Q: What does PET-OMat-S (machine-learned potential) give for CrRu2 in C2/m?
A: The volume of the unit cell is 157.8 Å³ and the number of atoms in the cell is 12.

Q: What does LDA give for the cesium silver yttrium fluoride Cs2AgYF6 in I4/mmm, tetragonal?
A: The volume of the conventional unit cell is 361.2 Å³ and the number of formula units Z is 2.

Q: What does r²SCAN give for the Cr-Ir-Au compound Cr3Ir2Au2 in P4/mmm, tetragonal?
A: The unit cell volume (14 atoms) is 207.9 Å³.

Q: What does r2SCAN+rVV10 give for CaPt3Ge in P4mm?
A: The unit cell volume (5 atoms) is 91.45 Å³ and the volume per atom is 18.29 Å³.

Task: estimate the PBEsol result for the chromium selenide CrSe in P63/mmc, hexagonal.
Answer: volume of the unit cell 67.70 Å³, number of formula units Z 2 and volume per atom 16.92 Å³

Q: What does r²SCAN give for Ca3Rh4Sn13 in Pm-3n?
A: The cell volume V (Z = 2) is 926.8 Å³.

Task: estimate the r²SCAN result for ScZnCsSe2S in Cmcm, orthorhombic.
Answer: unit cell volume 647.0 Å³ and number of formula units Z 4

Task: estimate the r2SCAN+SOC result for Hf2Ge in I4/mcm.
Answer: unit cell volume (12 atoms) 229.9 Å³ and volume per atom 19.15 Å³

Q: What does PET-OMat-S (machine-learned potential) give for MgHg4Se5 in I-4m2?
A: The cell volume V is 599.9 Å³ and the number of atoms in the cell is 20.

Task: estimate the r²SCAN result for Ti3Mn3MgCuO12 in P1, triclinic.
Answer: unit cell volume (20 atoms) 206.6 Å³ and volume per atom 10.33 Å³

Task: estimate the vdW-DF2 result for the barium vanadium palladium oxide BaV2PdO8 in P-3, trigonal.
Answer: cell volume V 183.9 Å³ and number of formula units Z 1

Task: estimate the SCAN+rVV10 result for Al2SeS in R3m (remark: doubtful: it relaxed to a cell whose proportions differ from the given one's by over 8%).
Answer: unit cell volume (hexagonal axes, 12 atoms) 259.4 Å³

Task: estimate the PBEsol result for VZn3 in Cmcm.
Answer: unit-cell volume (16 atoms) 218.8 Å³ and volume per atom 13.67 Å³

Task: estimate the r²SCAN result for CdBaOSe in P63mc, hexagonal.
Answer: unit cell volume 203.7 Å³ and number of formula units Z 2

Q: What does TM give for the zinc mercury lead oxide ZnHgPb2O6 in R3, rhombohedral?
A: The unit cell volume (hexagonal axes) is 403.0 Å³ and the number of formula units Z is 3.

Task: estimate the r²SCAN result for L12 PbPt3.
Answer: volume of the unit cell 68.60 Å³, number of formula units Z 1 and volume per atom 17.15 Å³

Task: estimate the r²SCAN result for the magnesium manganese sulfide Mg3MnS4 in P-43m, cubic.
Answer: cell volume (Z = 1) 179.8 Å³

Task: estimate the HSE06+D3 result for C8H10ClNO in P-1.
Answer: conventional cell volume (Z = 2) 394.3 Å³ and volume per atom 9.388 Å³

Q: What does HSE06+D3 give for Ga2ZnSiSb4 in P-42m, tetragonal?
A: The volume of the unit cell (8 atoms) is 215.6 Å³.

Q: What does r²SCAN give for the calcium zinc oxide CaZnO2 in Pmmn, orthorhombic?
A: The unit-cell volume is 93.90 Å³ and the number of formula units Z is 2.

Q: What does PBEsol give for ZnMgTlBO3Br2 in R3, rhombohedral?
A: The unit cell volume (hexagonal axes) is 614.5 Å³ and the number of formula units Z is 3.

Q: What does PET-OMat-S (machine-learned potential) give for the Mg-Au-Bi compound Mg2Au3Bi in P4/mmm, tetragonal?
A: The cell volume is 121.2 Å³ and the number of atoms in the cell is 6.

Q: What does r2SCAN0+SOC give for the zinc scandium tin nitride ZnSc2SnN4 in I-4, tetragonal?
A: The conventional cell volume is 220.9 Å³ and the number of atoms in the cell is 16.

Q: What does r²SCAN give for the Ni-Al compound NiAl in Cmcm, orthorhombic?
A: The unit-cell volume (Z = 4) is 97.52 Å³.